Computed values

W2Te3S [R3m] by r²SCAN+rVV10 => net magnetic moment 0.00 μB per formula unit